Crystal; Symmetry; Case; Functional; Remark; Result
CaIrGe2; R-3m; keeping the SrIrGe2 lattice; PBEsol; -; "density of states within about 0.2 eV of the Fermi level 0.629 states/eV per atom; mean Fermi velocity 4.029 10⁵ m/s"
a-Zr0.76Si0.24OxNy (N/(N+O) = 0.32); -; -; r2SCAN+rVV10; a learned potential made the glass; "harmonic heat capacity (500 K) 0.574 J/(g K); harmonic heat capacity (600 K) 0.597 J/(g K)"